DFT results

1. CsCl-type CaHg: PET-OMAD-S (machine-learned potential) unit-cell volume (Z = 1) 51.41 Å³
2. FeTi2Te3Se (Cm): PBEsol unit-cell volume 290.6 Å³, number of formula units Z 2, volume per atom 20.76 Å³
3. ZrRuSi₂ (#31): PET-OMat-S (machine-learned potential) unit-cell volume (Z = 2) 122.6 Å³
4. ZrAu (#129): LDA unit-cell volume 75.69 Å³, number of atoms in the cell 4
5. Ta₂RuCo₃Ni₂ (#65): r²SCAN+rVV10 unit-cell volume (16 atoms) 197.4 Å³
6. Mg3Tc2H15 (R3): r2SCAN unit-cell volume (hexagonal axes) 561.0 Å³, number of atoms in the cell 60
7. rhodium aluminide (#194): PET-OMAD-S (machine-learned potential) unit-cell volume 55.32 Å³, number of formula units Z 2
8. Co₂NiSn₄ (#166): r²SCAN+rVV10 unit-cell volume (hexagonal axes, Z = 3) 372.4 Å³, volume per atom 17.73 Å³
9. CrTiSi₂C₄ (#156): BLYP unit-cell volume 93.81 Å³, number of atoms in the cell 8, volume per atom 11.73 Å³
10. LaPtI (#164): r2SCAN unit-cell volume (Z = 2) 202.6 Å³
11. YPd₈P₂ (#12): r2SCAN unit-cell volume 349.4 Å³, number of atoms in the cell 22
12. Ta₃C₂N (#156): r2SCAN unit-cell volume 131.8 Å³, number of formula units Z 2
13. Sm₂Mn₃Cu₉P₇ (#174): r2SCAN unit-cell volume (Z = 1) 301.1 Å³
14. WSO₆ (#99): PBE unit-cell volume 101.4 Å³, number of formula units Z 1
15. zinc silicon phosphide (#160): PET-MAD-S 1.6 (machine-learned potential) unit-cell volume (hexagonal axes) 229.5 Å³, number of atoms in the cell 12, volume per atom 19.13 Å³
16. Hf₇Nb₂N₉ (#225): PBEsol unit-cell volume 2421 Å³, number of atoms in the cell 216